{"compound": "Ti3NbSb", "space_group": "P-1", "method": "r2SCAN", "volume of the unit cell (10 atoms) [Å³]": 180.1}
{"compound": "ordered Ga₀.₆Al₀.₄N", "space_group": "Imm2, orthorhombic", "method": "PBEsol", "volume of the unit cell (20 atoms) [Å³]": 220.2}
{"compound": "HfTi₂C₂", "space_group": "Immm, orthorhombic", "method": "PET-OMat-S (machine-learned potential)", "volume of the unit cell (Z = 2) [Å³]": 133.2}
{"compound": "AlMo₄N₅", "space_group": "R3m, rhombohedral", "method": "r2SCAN", "volume of the unit cell (hexagonal axes) [Å³]": 1165, "number of formula units Z": 12}
{"compound": "Cs₂AgCuO₂", "space_group": "Fmmm, orthorhombic", "method": "r2SCAN", "volume of the unit cell (Z = 8) [Å³]": 1238}
{"compound": "Zr2Al3Si", "space_group": "P63/mmc", "method": "r2SCAN", "volume of the unit cell [Å³]": 203.0, "number of atoms in the cell": 12}
{"compound": "In₃Ga₂Tl₂P₇", "space_group": "R3m, rhombohedral", "method": "PET-OMat-S (machine-learned potential)", "volume of the unit cell (hexagonal axes, Z = 3) [Å³]": 1066}
{"compound": "La₄SiSbSe₂", "space_group": "Imma, orthorhombic", "method": "r2SCAN", "volume of the unit cell [Å³]": 981.4, "number of atoms in the cell": 32}